DFT results

r²SCAN+rVV10 predicts that Rb₂Se(111) [Fm3̄m] deposited on MnF₂(101) [P4₂/mnm] has a W_sep of 0.41 J m-2, a shortest nearest-neighbor distance across the interface of 2.64 angstrom and an interface dipole of -2.56 eV. r²SCAN+rVV10 predicts that P4/mmm TiAlN2(001) [rock salt (100)] on I4/mcm W2B(211) has a W_sep of 3.39 J m-2, a shortest nearest-neighbor distance across the interface of 2.16 angstrom and a ΔΦ (TiAlN₂ relative to W₂B) of -3.28 eV. r²SCAN+rVV10 gives NiO(100) [Fm3̄m] deposited on SrHfO₃(010) [Pnma] a W_sep of 2.29 J m-2, a shortest nearest-neighbor distance across the interface of 2.09 angstrom and an interface dipole of 0.33 eV. r²SCAN+rVV10 gives Ba₂ZnAs₂(010) [Ibam] deposited on Ca₃PN(100) [Pm3̄m], fit 2 a W_sep of 0.769 J m-2, a shortest nearest-neighbor distance across the interface of 2.58 angstrom and an interface dipole of -0.338 eV. r²SCAN+rVV10 predicts that P43212 ZnP2(001) on F-43m ZnTe(110) has a W_sep of 0.28 J m-2, a shortest nearest-neighbor distance across the interface of 2.43 angstrom and an interface dipole of -0.12 eV. r²SCAN+rVV10 gives TiSi(001) [Pnma] deposited on Mg(0001) [P6₃/mmc] a W_sep of 1.71 J m-2, a shortest nearest-neighbor distance across the interface of 2.64 angstrom and a ΔΦ (TiSi relative to Mg) of 0.07 eV. r²SCAN+rVV10 gives CoSi₂(111) [Fm3̄m] deposited on AlN(0001)A [P6₃mc], fit 3 (remark: this method failed a lab check: work of separation) a W_sep of 3.28 J m-2. r²SCAN+rVV10 predicts that Bi₂Te₃(0001) [R3̄m] deposited on BaAl₂O₄(0001) [P6₃22] has a W_sep of 0.353 J m-2, a shortest nearest-neighbor distance across the interface of 3.04 angstrom and an interface dipole of -0.322 eV.